{"formula": "intermetallic Hf3MoRu2", "sg": "P4/mmm", "xc": "HSE06", "lowest zone-center optical phonon frequency (negative if imaginary) [cm^-1]": 74.67}
{"formula": "intermetallic PtAg3", "sg": "Pm-3m", "case": "+3% [111] uniaxial strain, lateral dimensions fixed", "xc": "PET-OMAD-S (machine-learned potential)", "lowest zone-center optical phonon frequency (negative if imaginary) [cm^-1]": 103.6}
{"formula": "SnZr2S5Se", "sg": "P3m1", "case": "under 1 GPa", "xc": "rVV10", "lowest zone-center optical phonon frequency (negative if imaginary) [cm^-1]": 27.41}
{"formula": "GaZn2PN4", "sg": "I-4", "xc": "PBEsol", "lowest zone-center optical phonon frequency (negative if imaginary) [cm^-1]": 169.1, "⟨ε∞⟩": 5.568, "long-wavelength refractive index n∞ averaged over polarisation directions": 2.360, "ne − no": -0.014}